## triclinic TiBe8Sn7As12P4 [P1]
r2SCANh results
unit cell volume (32 atoms): 681.3 Å³

## cubic TaMnCo4 [F-43m]
r²SCAN results
unit cell volume (Z = 4): 295.0 Å³

## cubic Sr2ZrFeO6 [Fm-3m]
PET-OMat-S (machine-learned potential) results
unit cell volume: 525.2 Å³
number of atoms in the cell: 40

## Au5In2 [C2/m]
r²SCAN results
unit cell volume (14 atoms): 273.4 Å³
volume per atom: 19.53 Å³

## YScMg2Au4 [R-3m]
r²SCAN results
unit cell volume (hexagonal axes, 24 atoms): 467.0 Å³

## rhombohedral GeSi4 [R3m]
GGA-PBEsol results
unit cell volume (hexagonal axes): 615.8 Å³
number of formula units Z: 6

## cubic aluminum monophosphide [Pm-3n]
HSE results
unit cell volume (12 atoms): 304.7 Å³

## tetragonal CaSrZr2O6 [P4/mmm]
GGA-PBEsol results
unit cell volume: 139.6 Å³
number of formula units Z: 1

## monoclinic Mg2ZnCd3SeSTe4 [Cm]
r²SCAN results
unit cell volume: 730.6 Å³
number of formula units Z: 2

## rhombohedral Sc3Be2Si2As [R-3m]
r2SCAN+rVV10 results
unit cell volume (hexagonal axes): 388.3 Å³
number of formula units Z: 3

## cubic magnesium monosulfide [I-43m]
GGA-PBEsol results
unit cell volume: 454.6 Å³
number of formula units Z: 8

## RaTi2As2O [P4/mmm]
r²SCAN results
unit cell volume: 124.7 Å³
number of formula units Z: 1

## monoclinic Mg4ZnS3Se2 [Cm]
r²SCAN results
unit cell volume: 467.2 Å³
number of formula units Z: 2

## hexagonal NaGeP [P6_3mc]
r²SCAN results
unit cell volume: 129.1 Å³
number of atoms in the cell: 6

## Ti5Tc4Cu [P4/mmm]
r²SCAN results
unit cell volume (Z = 1): 147.2 Å³
volume per atom: 14.72 Å³

## tetragonal SrMgAg5 [I-4m2]
GGA-PBEsol results
unit cell volume: 279.7 Å³
number of formula units Z: 2